| compound | symmetry | system | method | remark | result |
|---|---|---|---|---|---|
| zinc-blende Ge₀.₅Si₀.₅ | - | La_Si center, in the growth that favours it most | r²SCAN with HSE06 band edges | - | formation energy in the 0 charge state with the Fermi level at the valence band maximum 3.94 eV; formation energy in the -1 charge state with the Fermi level at the valence band maximum 4.63 eV; formation energy in the -2 charge state with the Fermi level at the valence band maximum 6.20 eV |
| BiCa₂F | P2₁/c | Te_Bi center, in the growth that favours it most | r²SCAN+rVV10 with HSE06 band edges | further charges may be stable | formation energy in the +1 charge state with the Fermi level at the valence band maximum -0.55 eV |
| SrLuCuS3 | Cmcm | Mn on Cu's site, in the growth that favours it most | r²SCAN with HSE06 band edges | further charges may be stable | formation energy in the -1 charge state with the Fermi level at the valence band maximum 3.97 eV |
| BeSeO₃·H₂O | P2₁2₁2₁ | Cu_Be center, in the growth that favours it most | r²SCAN with HSE06 band edges | - | formation energy in the +1 charge state with the Fermi level at the valence band maximum -0.15 eV; formation energy in the 0 charge state with the Fermi level at the valence band maximum 0.88 eV; formation energy in the -1 charge state with the Fermi level at the valence band maximum 4.39 eV; formation energy in the -2 charge state with the Fermi level at the valence band maximum 9.34 eV |
| ordered Mg₀.₅Hg₀.₅S | P3m1 | Al_Mg center, in the growth that favours it most | r²SCAN with HSE06 band edges | - | formation energy in the +1 charge state with the Fermi level at the valence band maximum -1.01 eV; formation energy in the 0 charge state with the Fermi level at the valence band maximum 0.70 eV |
| Be2Si2AsP3 | C2 | V on Be's site, in the growth that favours it most | r²SCAN with HSE06 band edges | further charges may be stable | formation energy in the +1 charge state with the Fermi level at the valence band maximum 0.84 eV; formation energy in the 0 charge state with the Fermi level at the valence band maximum 2.05 eV; formation energy in the -1 charge state with the Fermi level at the valence band maximum 4.04 eV |
| rhombohedral RbNa₂TmF₆ | R3 | Na-site Ho, Wyckoff position 3a at (0, 0, 0.22), chemical potentials most favourable to the defect | r²SCAN with HSE06 band edges | - | formation energy in the +2 charge state with the Fermi level at the valence band maximum -12.02 eV; formation energy in the +1 charge state with the Fermi level at the valence band maximum -5.04 eV; formation energy in the 0 charge state with the Fermi level at the valence band maximum 1.86 eV; formation energy in the -1 charge state with the Fermi level at the valence band maximum 10.33 eV; formation energy in the -2 charge state with the Fermi level at the valence band maximum 19.59 eV |
| orthorhombic lanthanum yttriate | - | Vac_O center, site 8d at 0.19 0.57 0.69, in the growth that favours it most | r²SCAN with HSE06 band edges | further charges may be stable | formation energy in the +2 charge state with the Fermi level at the valence band maximum -6.83 eV; formation energy in the +1 charge state with the Fermi level at the valence band maximum -3.56 eV; formation energy in the 0 charge state with the Fermi level at the valence band maximum 0.72 eV; formation energy in the -1 charge state with the Fermi level at the valence band maximum 6.03 eV |
| Rb2AgNbS4 | Fddd | Rb on Ag's site, in the growth that favours it most | r²SCAN+rVV10 with HSE06 band edges | - | formation energy in the +2 charge state with the Fermi level at the valence band maximum 1.53 eV; formation energy in the +1 charge state with the Fermi level at the valence band maximum 1.51 eV; formation energy in the 0 charge state with the Fermi level at the valence band maximum 1.90 eV |
| β-NaFeO2-type magnesium silicon nitride | - | Vac_Si center, in the growth that favours it most | r²SCAN with HSE06 band edges | - | formation energy in the +2 charge state with the Fermi level at the valence band maximum 4.96 eV; formation energy in the +1 charge state with the Fermi level at the valence band maximum 6.44 eV; formation energy in the -3 charge state with the Fermi level at the valence band maximum 16.74 eV; formation energy in the -4 charge state with the Fermi level at the valence band maximum 21.30 eV |
| CsSb(PO4)2 | P-3 | O vacancy, site 2d at 1/3 2/3 0.15, in the growth that favours it most | r²SCAN with HSE06 band edges | further charges may be stable | formation energy in the +1 charge state with the Fermi level at the valence band maximum -0.05 eV; formation energy in the 0 charge state with the Fermi level at the valence band maximum 2.19 eV |
| Ca3B2N4 | Pnnm | interstitial H, in the growth that favours it most | r²SCAN with HSE06 band edges | - | formation energy in the +1 charge state with the Fermi level at the valence band maximum -0.97 eV; formation energy in the -1 charge state with the Fermi level at the valence band maximum 3.91 eV |
| C₄H₇ClN₂Na₂O₄S | Imma | Vac_O center, site 8h at 0 0.08 0.65, in equilibrium with the phases into which the crystal would decompose | r²SCAN+rVV10 with HSE06 band edges | - | formation energy in the 0 charge state with the Fermi level at the valence band maximum 1.24 eV |
| Ba₂GaInO₅ | Imma | Vac_In center, in the growth that favours it most | r²SCAN with HSE06 band edges | - | formation energy in the +3 charge state with the Fermi level at the valence band maximum 3.10 eV; formation energy in the +2 charge state with the Fermi level at the valence band maximum 3.32 eV; formation energy in the 0 charge state with the Fermi level at the valence band maximum 4.34 eV; formation energy in the -1 charge state with the Fermi level at the valence band maximum 5.19 eV; formation energy in the -2 charge state with the Fermi level at the valence band maximum 5.88 eV; formation energy in the -3 charge state with the Fermi level at the valence band maximum 6.96 eV |
| In₄O₉Sc₂ | P-3c1 | Cl_O center, site 12g at 0.04 0.36 0.92, in the growth that favours it most | r²SCAN with HSE06 band edges | further charges may be stable | formation energy in the 0 charge state with the Fermi level at the valence band maximum 2.89 eV |
| chalcopyrite-type CuN₂P | - | Mg_Cu center, in equilibrium with the phases into which the crystal would decompose | r²SCAN with HSE06 band edges | - | formation energy in the +1 charge state with the Fermi level at the valence band maximum 0.81 eV; formation energy in the 0 charge state with the Fermi level at the valence band maximum 4.04 eV |
| Bi₃InSe₈Sn₂ | C2/m | Zr_In center, in the growth that favours it most | r²SCAN+rVV10 with HSE06 band edges | - | formation energy in the +1 charge state with the Fermi level at the valence band maximum -0.32 eV; formation energy in the 0 charge state with the Fermi level at the valence band maximum 0.33 eV |
| AgScSe2 | P-3m1 | Zr on Sc's site, in the growth that favours it most | r²SCAN with HSE06 band edges | - | formation energy in the +1 charge state with the Fermi level at the valence band maximum -0.24 eV; formation energy in the 0 charge state with the Fermi level at the valence band maximum 1.04 eV; formation energy in the -2 charge state with the Fermi level at the valence band maximum 4.41 eV |
| spinel In5AgS8 | - | praseodymium on the silver site, growth conditions giving the lowest defect formation energy | r²SCAN with HSE06 band edges | further charges may be stable | formation energy in the +2 charge state with the Fermi level at the valence band maximum -1.32 eV; formation energy in the +1 charge state with the Fermi level at the valence band maximum -0.41 eV; formation energy in the 0 charge state with the Fermi level at the valence band maximum 0.52 eV |
| platinum diarsenide (PtAs₂) | Pa-3 | O_As center, in the growth that favours it most | r²SCAN with HSE06 band edges | further charges may be stable | formation energy in the +1 charge state with the Fermi level at the valence band maximum 1.02 eV; formation energy in the 0 charge state with the Fermi level at the valence band maximum 1.62 eV |
| magnesium germanium nitride (MgGeN₂) | I-42d | O_N center, in equilibrium with the phases into which the crystal would decompose | r²SCAN with HSE06 band edges | further charges may be stable | formation energy in the +1 charge state with the Fermi level at the valence band maximum -0.62 eV; formation energy in the -1 charge state with the Fermi level at the valence band maximum 6.99 eV |
| La₆MoO₁₂ | R-3 | Vac_La center, in the growth that favours it most | r²SCAN with HSE06 band edges | further charges may be stable | formation energy in the +3 charge state with the Fermi level at the valence band maximum 1.31 eV; formation energy in the +2 charge state with the Fermi level at the valence band maximum 2.05 eV; formation energy in the +1 charge state with the Fermi level at the valence band maximum 3.47 eV; formation energy in the 0 charge state with the Fermi level at the valence band maximum 4.70 eV; formation energy in the -1 charge state with the Fermi level at the valence band maximum 6.25 eV; formation energy in the -3 charge state with the Fermi level at the valence band maximum 9.27 eV |
| yttrium metaborate (YB₃O₆) | Ibam | Vac_O center, site 16k at 0.15 0.4 0.15, in the growth that favours it most | r²SCAN with HSE06 band edges | - | formation energy in the +2 charge state with the Fermi level at the valence band maximum -5.04 eV; formation energy in the +1 charge state with the Fermi level at the valence band maximum -0.73 eV; formation energy in the 0 charge state with the Fermi level at the valence band maximum 1.79 eV; formation energy in the -1 charge state with the Fermi level at the valence band maximum 7.78 eV; formation energy in the -2 charge state with the Fermi level at the valence band maximum 14.13 eV |
| Cu2HgSnTe4 | I-42m | Hg vacancy, in the growth that favours it most | r²SCAN+rVV10 with HSE06 band edges | further charges may be stable | formation energy in the 0 charge state with the Fermi level at the valence band maximum 1.22 eV; formation energy in the -1 charge state with the Fermi level at the valence band maximum 1.25 eV; formation energy in the -2 charge state with the Fermi level at the valence band maximum 1.35 eV |